Cu3Te3Tl (space group R-3, #148)
functional: r2SCAN+rVV10
volume-normalised absorption cross-section of a small spherical particle in water over 400–700 nm: 13 μm²/μm³
volume-normalised absorption cross-section of a small spherical particle in water over 700–1350 nm: 17 μm²/μm³

ordered Na0.5Li0.5AlO2 (space group P2/m, #10)
functional: DFT (r2SCAN)
incompressibility: 152 GPa

HfInIrRh (space group I-4m2, #119)
functional: DFT (r2SCAN)
average Bader charge of Hf: 1.78 e
average Bader charge of Rh: -0.88 e
average Bader charge of Ir: -1.46 e
average Bader charge of In: 0.56 e

GeSe (space group Cmc21, #36)
functional: hybrid DFT (HSE06)
calculated band gap: 1.35 eV
measured: GeSe (orthorhombic, Pnma): band gap 1.16 eV